DFT results

ZrTiO4 (P21212)
functional: r2SCAN
size of the Ti NMR quadrupolar coupling CQ: 27.7 MHz
Ti NQR frequency ν_NQR (highest line): 5.94 MHz

Sc3O2N (Immm, #71)
functional: r2SCAN
size of the N NMR quadrupolar coupling CQ: 0.301 MHz
N NQR frequency ν_NQR (highest line): 0.280 MHz